Computed values

Formula; Space group; System; Functional; Density of states within about 0.4 eV of the Fermi level [states/eV per atom]
ZrOs2; P63/mmc; -; DFT (r2SCAN); 0.838
RhLi4H4; I4/m; N_{H} defect, 1 in 16; DFT (r2SCAN); 0.124